DFT results

HSE06+D3 predicts that cubic ethenetetracarbonitrile [Pm-3m] has a volume of the unit cell (20 atoms) of 128.1 Å³.

r2SCAN+rVV10 predicts that cubic Rb3Sb [Fm-3m] has a cell volume (Z = 4) of 668.6 Å³.

PET-OMAD-S (machine-learned potential) gives rhombohedral RuTi [R-3m] a unit cell volume (hexagonal axes) of 84.63 Å³, a number of atoms in the cell of 6 and a volume per atom of 14.10 Å³.

DFT-r2SCAN gives tetragonal Ni6GeSi [P4/mmm] a unit cell volume of 85.68 Å³, a number of formula units Z of 1 and a volume per atom of 10.71 Å³.